Computed values

r2SCAN+U gives PuAc$_{3}$K$_{4}$O$_{8}$ (#166) a mean Bader basin volume (K) of 20.4 Å³, a mean Bader basin volume (Ac) of 22.6 Å³, a mean Bader basin volume (Pu) of 19.7 Å³ and a mean Bader basin volume (O) of 17.8 Å³.
r2SCAN predicts that Rh$_{3}$NiMg$_{4}$ (#166) has a permittivity at 633 nm (ε1) of -7.6 and a permittivity at 633 nm (ε2) of 16.
HSE06 predicts that Cd$_{2}$CaGeSi (#107) (constrained to the CaAg$_{2}$GeSi lattice) has a calculated band gap of 0.00 eV.
r2SCAN+rVV10 gives the lead(111)–niobium carbide (001) interface a work of separation of 1.02 J/m², a work of adhesion (at most twice the metal's surface energy) of 0.931 J/m², a contact angle of 0 degrees and a spacing of 2.74 Å.
r2SCAN+rVV10 gives the 121Sb Mössbauer effect in AlAg$_{2}$SbTe$_{4}$ (#82) an isomer shift against InSb (Sb) of -7.27 mm/s, a quadrupole coupling (Sb) of 0.66 mm/s, a field gradient Vzz (Sb) of -1.51 ×10²¹ V/m² and a field gradient's asymmetry (Sb) of 0.00.
r2SCAN predicts that ScY$_{3}$O$_{6}$ (#148) has a formation energy of -3.89 eV per atom.
r2SCAN+rVV10 with HSE06 band edges predicts that Sr$_{2}$GeSe$_{4}$(100) covered by ErMg(110) (remark: this method failed a lab check: a barrier's change between two metals on one substrate; 4f levels left out) has an electron barrier of 0.0459 eV and a hole barrier of 2.59 eV.
r2SCAN gives a LaLi$_{3}$As$_{2}$(0001) slab (#164) a surface ionization energy of 3.33 eV.
r2SCAN+U predicts that Na2TlNpBr6 (R3) has an energy above hull of 36 meV/atom and a density of 4.66 g/cm³.
HSE06 + spin-orbit coupling gives Si/Si0.625Ge0.375 on Si(001) an electron barrier from the first layer into the second of 0.125 eV, a hole barrier from the first layer into the second of -0.392 eV, a calculated first layer's gap of 1.12 eV and a calculated second layer's gap of 0.856 eV.
r2SCAN gives Ag$_{3}$Pt (#221) a colour CIELAB (L*) of 81, a colour CIELAB (a*) of 1, a colour CIELAB (b*) of 12 and a colour CIELAB (C*) of 12.
r2SCAN predicts that Pt$_{6}$Mg$_{8}$Sb (#148) has a field gradient Vzz (Sb) of 11.3 ×10²¹ V/m², a field gradient's asymmetry (Sb) of 0.00, a quadrupole coupling size (Sb) of 148 MHz and a highest NQR line (Sb) of 44.3 MHz.